We ran r2SCAN+rVV10 on monoclinic Rb4Zr6BCl18 (C2/m, no. 12) and found that its volume is 27.1 Å3/atom. When orthorhombic Fe6IrPt5 (Immm, no. 71) is calculated with r²SCAN, the DOS at EF is 0.36 per eV per atom. We ran r2SCAN+U on monoclinic CoFe(PO4)F (Cc, no. 9) and found that its computed band gap is 2.68 eV. We ran r2SCAN+rVV10 on monoclinic PtGeS4 (C2/m, no. 12) (at T = 600 K) and found that its lattice thermal conductivity κL is 11 W/m·K, its lattice thermal conductivity without isotope scattering is 11 W/m·K, its lattice thermal conductivity at a grain size of 100 nm is 6.8 W/m·K, its lattice thermal diffusivity (D_lat) is 5.3 mm²/s, its isochoric heat capacity Cv is 2.05 MJ/(m³ K) and its heat-capacity-weighted phonon–phonon linewidth in per cent of frequency is 1.6. When Y4ZrN5 (I4/mmm) is calculated with r²SCAN, the formation energy is -1.95 eV atom⁻¹. When double perovskite Sr2MgOsO6 is calculated with r²SCAN, the u_rms of Sr along c at 298 K is 0.088 Å, the Sr RMS displacement ⊥ c at 298 K is 0.088 Å, the u_rms of Mg along c at 298 K is 0.066 Å, the Mg RMS displacement ⊥ c at 298 K is 0.066 Å, the u_rms of Os along c at 298 K is 0.054 Å and the Os RMS displacement ⊥ c at 298 K is 0.054 Å. We ran r²SCAN on cubic LiTcGa2 (Fm-3m, no. 225) and found that its net spin moment is 0.00 μB per atom. When the (001) surface of CsSi3BP4 (P21/m) is calculated with band alignment in G0W0 (on r2SCAN's bands), the surface ionization energy (G0W0) is 3.64 eV and the depth of the G0W0 conduction band minimum below the vacuum level at the most stable surface is 3.41 eV. When monoclinic ZrTi4WO13 (C2/m, no. 12) is calculated with r2SCAN+rVV10, the net spin moment is 0.00 μB per atom. We ran r²SCAN on rhombohedral InS (R3m, no. 160) and found that its elastic shear modulus is 16.4 GPa, its E is 40.3 GPa, its Poisson ratio (ν) is 0.23, its calculated density is 5.04 g/cm^3, its bulk modulus is 18.0 GPa and its A^U is 1.9. As measured, InS (Pnnm) has a density of 5.18 g/cm³. When a (100)-oriented orthorhombic V2W3O12 surface (Pbcn, no. 60) (on: cation) is calculated with r²SCAN, the CO adsorption energy at a metal or metalloid cation site is -0.82 eV, the H2O adsorption energy at a metal or metalloid cation site is -1.07 eV and the CO adsorption energy minus H2O adsorption energy on a metal/metalloid cation is 0.25 eV. We ran r2SCAN+U on SrBi4Fe4TiO15 (Cm) and found that its electron effective mass along a is 2.3 m₀, its effective electron mass along c* is 4.5 m₀ and its electron m* (∥ b) is 15 m₀. When tetragonal BaNd2Sc2O7 (P42/mnm, no. 136) is calculated with r²SCAN, the electric field gradient (EFG) Vzz at barium nuclei is -10.6 ×10²¹ V/m², the barium electric field gradient (EFG) asymmetry parameter is 0.59, the absolute value of the nuclear quadrupole coupling constant of barium is 60.2 MHz, the maximum barium nuclear quadrupole resonance (NQR) frequency is 31.8 MHz, the electric field gradient (EFG) Vzz at scandium nuclei is 2.41 ×10²¹ V/m² and the scandium electric field gradient (EFG) asymmetry parameter is 0.36. We ran r²SCAN on Ca3TiTa3N8 (R-3m) and found that its mean Bader effective charge QB of Ca is 1.43 e, its mean Bader effective charge QB of Ti is 2.04 e, its mean Bader effective charge QB of Ta is 2.52 e and its mean Bader effective charge QB of N is -1.73 e. When Fm-3m Au(100) on P21/c ZrO2(110) is calculated with r2SCAN+rVV10 with HSE06 band edges (remark: this method failed a lab check: a barrier's change between two metals on one substrate), the n-type Schottky barrier is 2.46 eV and the p-type Schottky barrier is 2.74 eV. When Au on ZrO2 is measured, the Schottky barrier for electrons is 3.5 eV (ALD film on (100) Si, internal photoemission). We ran GGA-PBEsol on tetragonal DyCoSi (P4/nmm, no. 129) and found that its computed band gap is 0.00 eV.